Calculated properties

Mo5Pt4 (I4/mmm) / r²SCAN (remark: metallic, and in good metals electrons carry most of the heat) / bulk over shear modulus: 2.51 / longitudinal sound speed: 5.30 km/s / transverse sound speed: 2.70 km/s / mean sound speed: 3.03 km/s / Debye temperature: 363 K / minimum lattice thermal conductivity: 0.97 W/(m K)
In12RhY4 (Im-3m) / r²SCAN (remark: metallic, and in good metals electrons carry most of the heat) / bulk over shear modulus: 1.86 / longitudinal sound speed: 4.00 km/s / transverse sound speed: 2.24 km/s / mean sound speed: 2.49 km/s / Debye temperature: 258 K / minimum lattice thermal conductivity: 0.57 W/(m K)
MgAu3Zn4 (Immm) / r²SCAN (remark: metallic, and in good metals electrons carry most of the heat) / bulk over shear modulus: 4.63 / longitudinal sound speed: 3.44 km/s / transverse sound speed: 1.41 km/s / mean sound speed: 1.59 km/s / Debye temperature: 189 K / minimum lattice thermal conductivity: 0.55 W/(m K)
CoO6WZn2 (R3) / r2SCAN+U / bulk over shear modulus: 2.47 / longitudinal sound speed: 5.89 km/s / transverse sound speed: 3.02 km/s / mean sound speed: 3.38 km/s / Debye temperature: 457 K / minimum lattice thermal conductivity: 1.4 W/(m K)
Ti2VIr2CuAl2 (P-4m2) / r²SCAN (remark: metallic, and in good metals electrons carry most of the heat) / bulk over shear modulus: 2.02 / longitudinal sound speed: 5.82 km/s / transverse sound speed: 3.17 km/s / mean sound speed: 3.54 km/s / Debye temperature: 436 K / minimum lattice thermal conductivity: 1.2 W/(m K)
KTi2F7 (P2/m) / r2SCAN+U / bulk over shear modulus: 2.18 / longitudinal sound speed: 6.39 km/s / transverse sound speed: 3.41 km/s / mean sound speed: 3.81 km/s / Debye temperature: 479 K / minimum lattice thermal conductivity: 1.3 W/(m K)
Sc5Zn3 (P4/mmm) / r²SCAN (remark: metallic, and in good metals electrons carry most of the heat) / bulk over shear modulus: 1.59 / longitudinal sound speed: 5.53 km/s / transverse sound speed: 3.24 km/s / mean sound speed: 3.59 km/s / Debye temperature: 392 K / minimum lattice thermal conductivity: 0.90 W/(m K)
As4HfNi2Pd2TiZr (Pm) / r²SCAN (remark: metallic, and in good metals electrons carry most of the heat) / bulk over shear modulus: 2.16 / longitudinal sound speed: 5.14 km/s / transverse sound speed: 2.75 km/s / mean sound speed: 3.07 km/s / Debye temperature: 359 K / minimum lattice thermal conductivity: 0.91 W/(m K)